Computed values

Formula; Symmetry; Method; Result
ordered Ti0.75Zr0.25Si; Pmmm, No. 47; PET-OMat-S (machine-learned potential); "cell volume V 124.3 Å³; number of atoms in the cell 8"
Cu6Sn; R-3m, No. 166; r2SCAN meta-GGA; "cell volume V (hexagonal axes) 280.1 Å³; number of formula units Z 3; volume per atom 13.34 Å³"
ScAg2Sn; Pmmn, No. 59; r2SCAN meta-GGA; "cell volume V 161.1 Å³; number of formula units Z 2"
Co3Ni2Si10; Immm, No. 71; SevenNet-l3i5 (machine-learned potential); "cell volume V 388.4 Å³; number of atoms in the cell 30"
BaPdGaGe2; I4mm, No. 107; r2SCAN meta-GGA; "cell volume V 218.6 Å³; number of formula units Z 2"
TaAl2; P6/mmm, No. 191; SCAN; "cell volume V (Z = 1) 47.53 Å³; volume per atom 15.84 Å³"
C16H20B2N2; P21/c, No. 14; r²SCAN+D4; "cell volume V 709.6 Å³; number of atoms in the cell 80"
ZrPd2P2; P-3m1; SevenNet-0 (machine-learned potential); "cell volume V (Z = 1) 84.26 Å³; volume per atom 16.85 Å³"
CdHg3ZnS5; R3m, No. 160; BEEF-vdW; "cell volume V (hexagonal axes) 781.5 Å³; number of formula units Z 3; volume per atom 26.05 Å³"
TlInAs2; P4/mmm; r2SCAN meta-GGA; "cell volume V (4 atoms) 102.9 Å³; volume per atom 25.72 Å³"
Li2CdPb; F-43m; r2SCAN meta-GGA; cell volume V (Z = 4) 330.9 Å³
BaCu8Mg2V6O26; Pm; r²SCAN+U; "cell volume V 527.6 Å³; number of atoms in the cell 43"
Ir2Ga5; C2/c, No. 15; PET-OMat-S (machine-learned potential); "cell volume V (28 atoms) 469.1 Å³; volume per atom 16.75 Å³"
cubic germanium telluride; -; r²SCAN+rVV10; cell volume V (Z = 4) 209.2 Å³
TaTi3C2; P-3m1, No. 164; r2SCAN meta-GGA; "cell volume V (12 atoms) 159.2 Å³; volume per atom 13.27 Å³"
Ba3SrGe2Te8; Pm, No. 6; GGA-PBEsol; "cell volume V 502.2 Å³; number of formula units Z 1; volume per atom 35.87 Å³"
WPtTe4; P2/m; r²SCAN+rVV10; "cell volume V 157.6 Å³; number of atoms in the cell 6"
Mg4Cu2In3; C2/m, No. 12; r2SCAN meta-GGA; cell volume V (Z = 2) 360.5 Å³
NbVC; P3m1, No. 156; r2SCAN meta-GGA; "cell volume V 37.50 Å³; number of formula units Z 1"
LiC6Br; P-6, No. 174; r²SCAN+rVV10; cell volume V (8 atoms) 110.7 Å³
ordered Al0.25Ga0.75N; P-43m, No. 215; vdW-DF; "cell volume V 95.19 Å³; number of atoms in the cell 8"
Pb3S2Se; Immm, No. 71; PET-MAD-S 1.6 (machine-learned potential); cell volume V (Z = 2) 332.2 Å³
CuAlTeSe; Pmm2, No. 25; HSE06 hybrid DFT; "cell volume V (4 atoms) 98.56 Å³; volume per atom 24.64 Å³"
KLaNBr; R3m, No. 160; AM05; "cell volume V (hexagonal axes) 303.7 Å³; number of formula units Z 3; volume per atom 25.31 Å³"
AuInTe2; P3m1, No. 156; AM05; cell volume V (Z = 1) 132.8 Å³
Al3NP2; P3m1, No. 156; PET-MAD-S 1.6 (machine-learned potential); "cell volume V 101.3 Å³; number of atoms in the cell 6"
ThCu2Sn2; P21/m; r2SCAN meta-GGA; "cell volume V 207.6 Å³; number of formula units Z 2; volume per atom 20.76 Å³"
BaSrTi2O6; Fm-3m; PET-OMat-S (machine-learned potential); "cell volume V 508.1 Å³; number of atoms in the cell 40"
CdGeSi2O7; C2, No. 5; GGA-PBE; cell volume V (Z = 2) 247.8 Å³
Co2CrV3(PO4)6; P1, No. 1; r²SCAN+U; "cell volume V (Z = 1) 427.0 Å³; volume per atom 11.86 Å³"
PbZn3SSe3; Pmm2, No. 25; BLYP; cell volume V (8 atoms) 218.5 Å³
C14 HfAl2; -; SCAN; cell volume V (Z = 4) 202.9 Å³